Simulation summary

Zr2P2S [P-3m1] by PET-MAD-S 1.6 (machine-learned potential) → lowest zone-centre optic mode frequency (negative when imaginary) 11.21 cm^-1